Calculated properties

Crystal & Symmetry & System & Method & Calculated band gap [eV] \\
\hline
tetragonal Ba4Nb3O10 & I4/mmm & - & r²SCAN & 0.00 \\
monoclinic CaCoF5 & C2/m & - & HSE06 & 4.52 \\
tetragonal Cr2NiAu & P4/mmm & -1.2% [110] uniaxial strain & rev-vdW-DF2 & 0.00 \\
cubic ScHfRuRh & F-43m & - & r²SCAN & 0.00 \\
tetragonal Zr3GeO8 & I-42m & strained +2.4% in shear between [001] and [110] & GGA-PBEsol & 4.04 \\
Y3Mg3ZnAl2 & P-62m & - & r²SCAN & 0.00 \\
monoclinic GeSiN2O & Cc & in the TiSiN2O lattice & GGA-PBEsol & 2.91 \\
ScNbxTa1−xO4 (x = 0.75) & P2/c & substitutionally disordered alloy & HSE06 & 5.22 \\